According to DFT (r2SCAN), LiMgPtAs [F-43m, No. 216] has a theoretical density of 8.20 g/cm3, a formation energy ΔE_cp relative to the most competing phases of 198 meV atom⁻¹, a cohesive energy of 3.59 eV atom⁻¹ and a density of states at the Fermi energy of 0.13 per eV per atom.